Simulation summary

La₂MoO₆ (I4̄2m, tetragonal) by r²SCANh => volume of the unit cell 296.8 Å³, number of atoms in the cell 18, volume per atom 16.49 Å³
Ce₃Ti₂N₆ (I4/mmm, tetragonal) by DFT-r2SCAN => unit cell volume (22 atoms) 298.5 Å³
MnFe3O2(PO4)2 (P-1) by r²SCAN+U => cell volume 348.5 Å³, number of formula units Z 2
Ba₂Cu₂SbO₆ (C2/m, monoclinic) by DFT-r2SCAN => unit-cell volume 323.0 Å³, number of atoms in the cell 22, volume per atom 14.68 Å³
GeZrO₄ (Cmmm, orthorhombic) by DFT-r2SCAN => volume of the unit cell (12 atoms) 133.8 Å³
FeMnCo₂Pt₈ (P3̄1m, trigonal) by MACE-MPA-0 (machine-learned potential) => conventional cell volume 175.8 Å³, number of formula units Z 1
YRh3B2 (P6/mmm) by r²SCAN+rVV10 => cell volume 77.88 Å³, number of formula units Z 1
Zr4FeNi (P4/mmm) by EAM (force field) => unit-cell volume 108.0 Å³, number of formula units Z 1, volume per atom 18.00 Å³
In₂GeSTe₂ (P3m1, trigonal) by DFT-r2SCAN => conventional cell volume (Z = 1) 164.2 Å³
BaSrSi (F4̄3m, cubic) by HSE12 => unit-cell volume 479.8 Å³, number of formula units Z 4
SiGe (P2₁, monoclinic) by GFN1-xTB (tight binding) => unit cell volume (32 atoms) 739.3 Å³
AuHg (P3̄m1, trigonal) by DFT-r2SCAN => unit cell volume (4 atoms) 82.76 Å³
ScCdIn₂ (P4/mmm, tetragonal) by DFT-r2SCAN => unit-cell volume (4 atoms) 87.88 Å³, volume per atom 21.97 Å³
La₄N₃ (I4/mmm, tetragonal) by DFT-HSE06 => unit cell volume 293.7 Å³, number of formula units Z 2
BaSr₃Te₄ (Pm3̄m, cubic) by r²SCAN+rVV10 => conventional cell volume (8 atoms) 309.7 Å³
LaBiAl₂O₆ (P4/mmm, tetragonal) by DFT-PBE => unit-cell volume (Z = 1) 110.9 Å³
Cs5AuS2Se (P4/mmm) by DFT (LDA) => unit cell volume (Z = 1) 423.0 Å³
Ti3CoPt (P21/m) by DFT-r2SCAN => unit cell volume 150.3 Å³, number of atoms in the cell 10
Hf2ZrVN4 (P3m1) by DFT-PBEsol => unit cell volume 86.13 Å³, number of atoms in the cell 8
KMgBi (P4/nmm, tetragonal) by DFT-PBEsol => unit cell volume (Z = 2) 198.0 Å³
PbF4 (I41/amd) by r²SCAN+rVV10 => unit cell volume (Z = 4) 257.6 Å³, volume per atom 12.88 Å³
La₂CuAuZn₄Ge₂ (Amm2, orthorhombic) by HISS => volume of the unit cell (Z = 2) 393.1 Å³
Ba₄Bi₂O (I4mm, tetragonal) by MACE-MPA-0+D3(BJ) (machine-learned potential) => cell volume V (14 atoms) 522.2 Å³
BaSrAu₂As₂ (I4̄m2, tetragonal) by DFT-r2SCAN => unit cell volume 318.4 Å³, number of atoms in the cell 12
BeZn₃TeS₃ (Amm2, orthorhombic) by BEEF-vdW => cell volume 337.2 Å³, number of formula units Z 2
Ca₆AlGaO₂ (Fm3̄m, cubic) by DFT-PBEsol => conventional cell volume 862.0 Å³, number of atoms in the cell 40
Ta₃Co₅ (Cmcm, orthorhombic) by DFT-r2SCAN => unit-cell volume 425.9 Å³, number of atoms in the cell 32
Bi₂GaInO₆ (P6̄m2, hexagonal) by MACE-MPA-0 (machine-learned potential) => unit cell volume (10 atoms) 147.3 Å³
TaNb2O6 (P-421m) by DFT-r2SCAN => unit cell volume (Z = 2) 212.9 Å³, volume per atom 11.83 Å³
Cd5SeTe4 (I-4) by DFT-PBEsol => conventional cell volume 658.6 Å³, number of formula units Z 2, volume per atom 32.93 Å³
SrCaPt₆Al₄ (P6/mmm, hexagonal) by DFT-PBEsol => unit-cell volume 212.4 Å³, number of formula units Z 1
Ba₆NiZn (P3̄1c, trigonal) by PET-OMat-S (machine-learned potential) => volume of the conventional unit cell 826.0 Å³, number of atoms in the cell 16, volume per atom 51.63 Å³